[r2SCAN] Ir3B2 [Fdd2], dilute Sn solute: tin heat of solution = 0.41 eV, heat of solution of tin at its solubility limit = 1.01 eV, lattice volume change per dissolved tin atom = 5.0 Å^3
[r2SCAN] Mg2Pd6BP [P-1]: E_f = -0.53 eV atom⁻¹
[r2SCAN+rVV10 with HSE06 band edges] CuC3NH4I [P-1, No. 2], hydrogen monovacancy, 2i, frac. coords. 0.27 0.42 0.03, atomic μ fixed by the host's decomposition phases (remark: further charges may be stable): formation energy E_f of the defect with charge -1 for a Fermi level at the top of the valence band = 2.85 eV
[a learned potential] Si0.58Y0.42O1.151N0.426 glass: density = 3.850 g cm⁻³, number density of atoms = 76.570 atoms/nm³, cation coordination number (average) = 5.103
[r2SCAN] BiCd2O2(PO4) [Cmc21, No. 36]: hull distance = 0.0 meV atom⁻¹, cohesive energy (E_coh) = 4.29 eV atom⁻¹, density = 6.85 g cm⁻³, heat of formation with spin-orbit effects included = -1.757 eV atom⁻¹
[r2SCAN] Mg5NbRh6 [Cmmm, No. 65]: bulk modulus = 142 GPa
[r2SCAN] Sr2PdCu4Ga3 [P-4m2, No. 115]: unscreened Drude plasma energy = 5.13 eV, lowest of the three principal unscreened plasma energies = 3.95 eV, lowest plasmon energy = 12.12 eV, −ε1/ε2 at 633 nm = 0.76, αs (opaque sample) = 29 %, visible light transmittance of a 10 nm film = 34 %
[r2SCAN] Er(BH4)3 [Fm-3c]: E(VB) − E(VB−1) = 0.00 eV
[r2SCAN] CaTiO3 [P4mm, No. 99]: hull distance = 55 meV atom⁻¹, cohesive energy (E_coh) = 6.45 eV atom⁻¹, density = 3.85 g cm⁻³; vs measured: CaTiO3 (perovskite, Pnma): density 4.01 g/cm³ (from specific gravity)
[r2SCAN] La2Ag3Al5 [Ibam, No. 72]: E_f = -0.43 eV atom⁻¹
[r2SCAN with HSE06 band edges] CaF2 [Fm-3m], Na on Ca's site, in the growth that favours it most (remark: further charges may be stable): formation energy E_f of the defect with charge 0 for a Fermi level at the top of the valence band = 0.58 eV, formation energy E_f of the defect with charge -1 for a Fermi level at the top of the valence band = 3.19 eV
[HSE06] HfCoP [P-62m, No. 189], lattice parameters set to NbCoP values: computed bandgap = 0.00 eV